First-principles data

HSE06+SOC run on AcBr3 [P6_3/m, no. 176], hole-type charge carriers finished: S at carrier concentration 1e+18 cm⁻³ and T = 600 K = 702 μV K⁻¹, S at carrier concentration 1e+19 cm⁻³ and T = 600 K = 504 μV K⁻¹, S at carrier concentration 1e+20 cm⁻³ and T = 600 K = 307 μV K⁻¹, S at carrier concentration 1e+21 cm⁻³ and T = 600 K = 125 μV K⁻¹
HSE06+SOC run on Bi2Ge2Te5 [R3m], electrons finished: S at carrier concentration 1e+19 cm⁻³ and T = 600 K = 0 μV K⁻¹, S at carrier concentration 1e+20 cm⁻³ and T = 600 K = -67 μV K⁻¹, S at carrier concentration 1e+21 cm⁻³ and T = 600 K = -79 μV K⁻¹
HSE06+SOC run on SnO [Pca2_1, no. 29], electrons as charge carriers finished: S at carrier concentration 1e+18 cm⁻³ and T = 600 K = -611 μV K⁻¹, S at carrier concentration 1e+19 cm⁻³ and T = 600 K = -414 μV K⁻¹, S at carrier concentration 1e+20 cm⁻³ and T = 600 K = -230 μV K⁻¹, S at carrier concentration 1e+21 cm⁻³ and T = 600 K = -97 μV K⁻¹
r²SCAN+SOC run on tetragonal As2O5, hole-type charge carriers (remark: The holes are so heavy that they may hop rather than move in bands, which the calculation assumes) finished: S at carrier concentration 1e+18 cm⁻³ and T = 600 K = 763 μV K⁻¹, S at carrier concentration 1e+19 cm⁻³ and T = 600 K = 565 μV K⁻¹, S at carrier concentration 1e+20 cm⁻³ and T = 600 K = 368 μV K⁻¹, S at carrier concentration 1e+21 cm⁻³ and T = 600 K = 177 μV K⁻¹